[PBE force theorem] iron(II) chromate [Cmmm, #65], transition: Néel: Curie–Weiss temperature from the magnetic force theorem = -474 K
[PBE force theorem] beta-CsCoO2, transition: Néel: Curie–Weiss temperature from the magnetic force theorem = -746 K, force-theorem magnon bandwidth = 181 meV, speed of spin waves within the force-theorem approach = 78.5 km/s
[PBE force theorem] K2MnCl5 [P4/mmm], transition: Néel: Curie–Weiss temperature from the magnetic force theorem = -427 K, force-theorem magnon bandwidth = 64 meV, speed of spin waves within the force-theorem approach = 46.9 km/s
[PBE force theorem] orthorhombic MnCoSi [Pnma, #62], transition: Curie: Curie–Weiss temperature from the magnetic force theorem = 592 K, force-theorem magnon bandwidth = 541 meV, force-theorem spin wave stiffness coefficient = 256 meV Å²
[PBE force theorem] MnAu2 [I4/mmm], transition: Curie: Curie–Weiss temperature from the magnetic force theorem = 939 K, force-theorem magnon bandwidth = 165 meV, force-theorem spin wave stiffness coefficient = 264 meV Å² [experiment: Curie-Weiss temperature = 383 K (polycrystal, magnetic balance)]
[PBE force theorem] Na3NiO3 [Cmc2_1, #36], transition: Néel: Curie–Weiss temperature from the magnetic force theorem = -551 K, force-theorem magnon bandwidth = 172 meV, speed of spin waves within the force-theorem approach = 74.1 km/s
[PBE force theorem] MnCoIrGe [F-43m, #216], transition: Curie: Curie–Weiss temperature from the magnetic force theorem = 906 K, force-theorem magnon bandwidth = 455 meV, force-theorem spin wave stiffness coefficient = 660 meV Å²
[PBE force theorem] Cu3MnO5 [C222_1, #20], transition: Curie: Curie–Weiss temperature from the magnetic force theorem = 255 K, force-theorem magnon bandwidth = 81 meV
[PBE force theorem] FeCoSi [P-3m1], transition: Curie: Curie–Weiss temperature from the magnetic force theorem = 930 K, force-theorem magnon bandwidth = 581 meV, force-theorem spin wave stiffness coefficient = 414 meV Å²
[PBE force theorem] LiMnAs [P4/nmm, #129], transition: Néel: Curie–Weiss temperature from the magnetic force theorem = -2871 K
[PBE force theorem] LiFeCr4Se8 [F-43m, #216], transition: Curie: Curie–Weiss temperature from the magnetic force theorem = -181 K, force-theorem magnon bandwidth = 108 meV, force-theorem spin wave stiffness coefficient = 320 meV Å²
[PBE force theorem] YCo6 [P42/mnm], transition: Curie: Curie–Weiss temperature from the magnetic force theorem = 1390 K, force-theorem magnon bandwidth = 718 meV, force-theorem spin wave stiffness coefficient = 672 meV Å²
[PBE force theorem] Mn2RhPt [Fm-3m, #225], transition: Curie: Curie–Weiss temperature from the magnetic force theorem = 287 K, force-theorem magnon bandwidth = 50 meV, force-theorem spin wave stiffness coefficient = 97 meV Å²
[PBE force theorem] Li3Mn2BeP3 [Cm, #8], transition: Curie: Curie–Weiss temperature from the magnetic force theorem = -2582 K
[PBE force theorem] double perovskite Sr2CrRuO6 [Fm-3m, #225], transition: Curie: Curie–Weiss temperature from the magnetic force theorem = -677 K